{"compound": "orthorhombic Ga₂NiBa", "space_group": "Cmcm, no. 63", "method": "r2SCAN", "E_form [eV atom⁻¹]": -0.47}
{"compound": "Hf(0001) coating on berlinite-structured GaPO₄(01−12)", "method": "r2SCAN+rVV10", "remark": "this method failed its lab check", "work of separation [J/m²]": 2.49, "adhesion energy Wad (capped at twice the metal's surface energy) [J/m²]": 2.49, "angle of contact [°]": 81}
{"compound": "tetragonal GaVFe₂", "space_group": "P4/mmm, no. 123", "method": "r2SCAN", "E_form [eV atom⁻¹]": -0.09}
{"compound": "tetragonal PdNa₂H₂", "space_group": "I4/mmm, no. 139", "system": "p-type conduction", "method": "r2SCAN + SOC", "remark": "The undoped crystal's own electrons and holes change the coefficient by 10 μV/K or more up to 10²⁰ per cm³ at 300 K, up to 10²¹ at 600 K and up to 10²¹ at 900 K, and the second set's often at heavier doping and lower temperature too. Those values, of which some even have their sign reversed, hang on the overlap, and on giving electrons and holes the same relaxation time. r2SCAN can close a real gap. HSE06 gives these bands no gap", "peak thermoelectric power factor per relaxation time at 300 K [×10¹⁰ W/(m K² s)]": 0.93, "peak thermoelectric power factor per relaxation time at 600 K [×10¹⁰ W/(m K² s)]": 2.0, "peak thermoelectric power factor per relaxation time at 900 K [×10¹⁰ W/(m K² s)]": 2.0}
{"compound": "tetragonal AlAu₅Ag", "space_group": "P4/mmm, no. 123", "method": "r2SCAN", "real part ε1 of the complex permittivity for 633 nm light": -19, "optical dielectric constant (imaginary part, 633 nm)": 6.9}
{"compound": "ScCu5", "space_group": "F-43m", "method": "PBEsol", "E_form [eV atom⁻¹]": -0.17}
{"compound": "BaGeSi", "space_group": "P-6m2", "method": "r2SCAN", "shortest Ge–Si distance [Å]": 2.50, "shortest Ba–Ge distance [Å]": 3.53}
{"compound": "SrTe2", "space_group": "I4/mcm", "system": "electrons", "method": "r2SCAN + SOC", "remark": "The undoped crystal's own electrons and holes change the coefficient by 10 μV/K or more up to 10¹⁸ per cm³ at 600 K and up to 10¹⁹ at 900 K, and the second set's often at heavier doping and lower temperature too. Those values hang on the gap, and on giving electrons and holes the same relaxation time. r2SCAN usually makes a gap too narrow. HSE06 gives these bands a gap of 0.84 eV", "Seebeck coefficient (1e+18 cm⁻³ doping, 600 K) [uV/K]": -368, "Seebeck coefficient (1e+19 cm⁻³ doping, 600 K) [uV/K]": -516, "Seebeck coefficient (1e+20 cm⁻³ doping, 600 K) [uV/K]": -330, "Seebeck coefficient (1e+21 cm⁻³ doping, 600 K) [uV/K]": -155}
{"compound": "TlCaVCl6", "space_group": "P312", "method": "r2SCAN+U+rVV10", "thallium 6s occupation number per atom": 2.0, "centre of gravity of the occupied Tl 6s states with respect to the top of the valence band [eV]": -3.11, "thallium 6p occupation number per atom": 0.7, "vanadium 3d occupation number per atom": 3.4, "centre of gravity of the occupied V 3d states with respect to the top of the valence band [eV]": -2.01, "chlorine 3p occupation number per atom": 5.6}
{"compound": "orthorhombic IrMo₂B₂", "space_group": "Immm, no. 71", "method": "r2SCAN", "Fermi-level density of states g(EF) in the presence of SOC [per eV per atom]": 0.45}
{"compound": "LiTlMnBr4", "space_group": "I-4", "method": "r2SCAN+U+rVV10", "E_form [eV atom⁻¹]": -1.24}
{"compound": "tetragonal NiRhFe", "space_group": "I4mm, no. 107", "method": "LDA", "DOS within ~0.2 eV of EF [states/eV per atom]": 1.400, "Fermi-surface average of vF [10⁵ m/s]": 2.886, "spin polarization near the Fermi level [%]": 12.16, "largest atomic spin magnetic moment [Bohr magnetons]": 2.431}
{"compound": "hexagonal CuTi₆Te₂", "space_group": "P-62m, no. 189", "method": "r2SCAN", "shortest Ti–Cu distance [Å]": 2.47, "shortest Ti–Te distance [Å]": 2.78}
{"compound": "trigonal Ca₆N₃I₂Cl", "space_group": "P-3m1, no. 164", "method": "r2SCAN", "hole effective mass mh* in the (001) plane [m_0]": 2.6, "hole effective mass along the c axis [m_0]": 21}
{"compound": "Sr2Rh2Cd", "space_group": "Immm", "method": "r2SCAN", "E_form [eV atom⁻¹]": -0.33}
{"compound": "B₁₅C₆₁H₂₄ glass (density 2.814 g/cm³)", "method": "r2SCAN+rVV10", "remark": "a learned potential made the glass; the glass is under strong stress", "Cahill-Pohl minimum thermal conductivity at 300 K [W m-1 K-1]": 2.0, "Cahill minimum lattice thermal conductivity κ_min at high temperature [W m-1 K-1]": 5.8, "longitudinal sound speed cL [km s⁻¹]": 14.9, "transverse sound speed cT [km s⁻¹]": 8.70}
{"compound": "monoclinic PuRbGeSe₃", "space_group": "P2₁/m, no. 11", "method": "r2SCAN+rVV10 shifted to the HSE06 gap", "n (λ = 589 nm, E at 17° to c)": 2.51, "refractive index at 589 nm for light polarized at 35° to a": 2.92, "b-axis refractive index at 589 nm": 3.29}
{"compound": "AlMo₂C MAX phase", "method": "r2SCAN", "incompressibility [GPa]": 209}
{"compound": "hexagonal Y₃AsTe₃", "space_group": "P6₃/m, no. 176", "method": "r2SCAN+rVV10", "first-order pressure coefficient of the electronic gap [meV/GPa]": -74.6, "calculated band gap volume deformation potential [eV]": 2.56, "calculated rate of change of the minimum vertical gap with the natural logarithm of volume [eV]": 2.70, "bulk modulus B [GPa]": 34.3}
{"compound": "Sc5Ir2In4", "space_group": "Pbam", "method": "r2SCAN", "calculated Eg^SOC [eV]": 0.00}
{"compound": "Gd2SeI2", "space_group": "R-3m", "method": "HSE06", "calculated Eg [eV]": 0.00}
{"compound": "orthorhombic trirubidium arsenate", "space_group": "Pnma, no. 62", "method": "r2SCAN", "CBM effective mass [m_0]": 0.46}
{"compound": "orthorhombic Ni₅Fe", "space_group": "Amm2, no. 38", "method": "r2SCAN + SOC", "magnetic anisotropy constant K [MJ/m³]": 0.15, "anisotropy energy E_ani [meV per magnetic atom]": 0.0099, "magnetocrystalline anisotropy field μ₀H_A [T]": 0.32, "hardness parameter κ": 0.37, "upper limit of the energy product [kJ/m³]": 213, "spin part of the magnetisation [T]": 1.15}
{"compound": "M'-yttrium orthotantalate", "method": "r2SCAN", "fixed-lattice dE_CBM/dT at 300 K [meV/K]": -0.27, "ZPR_c at fixed lattice constants [meV]": -263, "CBM renormalization at 300 K without thermal expansion [meV]": -302}
{"compound": "orthorhombic NbLa₃O₇", "space_group": "Cmcm, no. 63", "system": "lanthanum 3d core state, reference: fcc lanthanum, in space group 225", "method": "r2SCAN", "core-level shift excluding final-state screening [eV]": -3.64}
{"compound": "tetragonal NiCoBaGe₂", "space_group": "I-4m2, no. 119", "method": "r2SCAN", "(ρλ)_max (worst transport axis) [×10⁻¹⁶ Ω m²]": 61.8}
{"compound": "orthorhombic tricobalt boride(100) surface", "space_group": "Pnma, no. 62", "system": "5.1 Å film", "method": "r2SCAN+rVV10", "total magnetic moment per atom [μB/atom]": 1.19}
{"compound": "MgC2", "space_group": "P42/mnm", "system": "-1.5% biaxial strain in the (100) plane", "method": "LDA", "calculated minimum direct energy gap [eV]": 2.742}
{"compound": "hexagonal dimagnesium stannide", "space_group": "P-62m, no. 189", "method": "r2SCAN", "total magnetic moment per atom [μB/atom]": 0.00}
{"compound": "high-temperature barium metagermanate", "system": "electrons in the conduction band", "method": "HSE06 + SOC", "Seebeck coefficient (1e+18 cm⁻³ doping, 600 K) [uV/K]": -472, "Seebeck coefficient (1e+19 cm⁻³ doping, 600 K) [uV/K]": -277, "Seebeck coefficient (1e+20 cm⁻³ doping, 600 K) [uV/K]": -110}
{"compound": "Ta₂PtSe₆", "system": "Sn on the Ta site in a sheet, 1 in 6", "method": "r2SCAN-L", "DOS within ~0.4 eV of EF [states/eV per atom]": 0.255}
{"compound": "tetragonal V₂TaGe₂", "space_group": "P4/mbm, no. 127", "system": "+2% uniaxial strain along [100], other dimensions held", "method": "r2SCAN", "R(589 nm) [%]": 52.69, "optical constant n at 589 nm": 3.163, "k (589 nm)": 3.068, "optical constant n at 193 nm": 2.332, "k (193 nm)": 2.679}